Simulation summary

1. orthorhombic AlTa in Cmcm: r2SCAN conventional cell volume 132.2 Å³, number of atoms in the cell 8
2. Ba8GeW16O51(TeO3)7 in Cm: r2SCAN unit cell volume 3078 Å³, number of atoms in the cell 208
3. bcc K: r2SCAN+D4 cell volume V 151.1 Å³, number of atoms in the cell 2
4. orthorhombic PbAg3Ba in Fmm2: r2SCAN unit cell volume 541.0 Å³, number of atoms in the cell 20, volume per atom 27.05 Å³
5. α-AlNaH4: r2SCAN cell volume V 271.7 Å³, number of atoms in the cell 24, volume per atom 11.32 Å³
6. monoclinic InPt2Eu2 in C2/c: r2SCAN cell volume V (Z = 4) 476.0 Å³
7. monoclinic ZnPtHf4 in C2/m: r2SCAN cell volume V 231.5 Å³, number of atoms in the cell 12
8. cubic Ga3Ni3Si4 in Im-3m: r2SCAN cell volume V (Z = 4) 540.0 Å³
9. rhombohedral TlSbTe2 in R-3m: r2SCAN+rVV10 volume of the unit cell (hexagonal axes, 12 atoms) 399.5 Å³, volume per atom 33.29 Å³
10. WSi in Cmmm: LAK cell volume (Z = 2) 57.62 Å³
11. trigonal Mo4ZrRuN6 in P3m1: PBE unit-cell volume 125.1 Å³, number of atoms in the cell 12
12. tetragonal SnMgRb2Se2S2 in P-42_1m: r2SCAN+rVV10 volume of the unit cell 447.8 Å³, number of atoms in the cell 16, volume per atom 27.99 Å³
13. hcp Au: HISS unit cell volume (2 atoms) 35.05 Å³
14. Bi2OSe2 in C2/m: r2SCAN+D3(BJ) conventional cell volume 506.1 Å³, number of atoms in the cell 20
15. tetragonal AlGa4CoTi in P4/mmm: BEEF-vdW unit-cell volume 109.1 Å³, number of formula units Z 1, volume per atom 15.59 Å³
16. tetragonal CdCaGe in P4/nmm: r2SCAN unit cell volume (6 atoms) 142.2 Å³
17. IrAuSb4 in P21/c: r2SCAN unit cell volume 281.9 Å³, number of formula units Z 2
18. monoclinic V2O5 in P2_1/m: r2SCAN+D4 volume of the unit cell (42 atoms) 518.7 Å³
19. monoclinic Sn3HfSe2S6 in C2/m: r2SCAN+D3(BJ) conventional cell volume (Z = 2) 571.5 Å³
20. orthorhombic Bi2Y3Se in Immm: r2SCAN+rVV10 volume of the unit cell (Z = 2) 343.8 Å³, volume per atom 28.65 Å³
21. orthorhombic AlAg6Mg5 in Immm: PBEsol conventional cell volume (Z = 2) 415.6 Å³
22. triclinic Mg16Sb8N23F in P1: r2SCANh unit cell volume (48 atoms) 646.6 Å³
23. cubic PdF2 in Fm-3m: SCAN+rVV10 cell volume 144.2 Å³, number of formula units Z 4
24. triclinic GaH4Br in P1: r2SCAN+rVV10 conventional cell volume 104.2 Å³, number of formula units Z 1, volume per atom 17.36 Å³